ScNiGa2 [Cmcm] / r²SCAN / volume of the unit cell 244.6 Å³ / number of atoms in the cell 16
In2O3 [Pbcn] / r²SCAN / unit cell volume (20 atoms) 246.8 Å³